DFT results

With r2SCAN+D3(BJ), we obtain for a freestanding sheet of monoclinic Cl2PtS2 (space group #12) (3-layer slab) a cleavage energy of 0.31 J/m2.
Calculations on a freestanding sheet of rhombohedral GeI2La2 (space group #166) (3-layer slab) with r2SCAN+D3(BJ)-ATM yield a cleavage energy of 0.18 J/m2.
Calculations on a sheet of Zr3TaS8 (space group R-3m) (2 layers) with rVV10 yield a cleavage energy of 0.39 J/m2.
With rVV10, we obtain for a freestanding sheet of monoclinic AuBr4Tl (space group #12) (3-layer slab) a cleavage energy of 0.30 J/m2.
Calculations on a freestanding sheet of monoclinic Se4SnTa (space group #12) (2-layer slab) with r2SCAN+D3(BJ) yield a cleavage energy of 0.37 J/m2.
Calculations on a freestanding sheet of rhombohedral GeInSbTe4 (space group #160) (1 ML) with optPBE-vdW yield a cleavage energy of 0.33 J/m2.
Calculations on a sheet of Sb6STe8 (space group Cm) (1 layer) with rVV10 yield a cleavage energy of 0.43 J/m2.
Calculations on a freestanding sheet of rhombohedral BrH3O (space group #160) (1 ML) with r2SCAN+rVV10 yield a cleavage energy of 0.21 J/m2.
With rVV10, we obtain for a sheet of PbO (space group P63mc) (2 layers) a cleavage energy of 0.40 J/m2.
With rev-vdW-DF2, we obtain for a freestanding sheet of monoclinic HfPtSe3Te (space group #12) (2-layer slab) a cleavage energy of 0.37 J/m2.
With rVV10, we obtain for a sheet of HfTa2SnSe8 (space group P2/m) (2 layers) a cleavage energy of 0.42 J/m2.
Calculations on a sheet of ZrSnSSe3 (space group Pmn21) (1 layer) with r2SCAN+D3(BJ) yield a cleavage energy of 0.30 J/m2.